DFT (r2SCAN) predicts that Ac₂Mn₂As₂O₃ (I4/mmm) has a conventional cell volume (Z = 2) of 330.3 Å³.
HSE06+D3 gives AgZn₂InTe₄ (I4̄) a volume of the unit cell of 476.5 Å³ and a number of formula units Z of 2.
DFT (r2SCAN) predicts that CaCdGe₂N₄ (I4̄) has a unit cell volume of 211.5 Å³, a number of formula units Z of 2 and a volume per atom of 13.22 Å³.
r2SCAN+rVV10 gives AgAl(NH₃)F₄ (P2₁) a unit cell volume of 191.8 Å³ and a number of atoms in the cell of 20.
MACE-MPA-0 (machine-learned potential) gives AlB4Sb5 (Imm2) a volume of the unit cell of 406.4 Å³, a number of formula units Z of 2 and a volume per atom of 20.32 Å³.
DFT (PBE) gives Be₄CuZn (F4̄3m) a cell volume V of 226.6 Å³ and a number of atoms in the cell of 24.
DFT (r2SCAN) predicts that Zr₅Nb₂ (I4/mmm) has a cell volume V (Z = 2) of 304.9 Å³.
DFT (r2SCAN) gives SrZn2Ge2 (I4/mmm) a cell volume of 202.6 Å³ and a number of formula units Z of 2.
PET-OMat-S (machine-learned potential) gives hexagonal barium vanadium sulfide a volume of the conventional unit cell of 224.4 Å³, a number of formula units Z of 2 and a volume per atom of 22.44 Å³.
BEEF-vdW gives HfZrB₄ (Immm) a unit cell volume of 121.3 Å³ and a number of formula units Z of 2.
DFT (r2SCAN) gives ZrPtCu₄ (F4̄3m) a cell volume (24 atoms) of 321.8 Å³ and a volume per atom of 13.41 Å³.
DFT (PBEsol) predicts that La₂YIn₃Se₆ (C2/m) has a cell volume of 701.2 Å³ and a number of atoms in the cell of 24.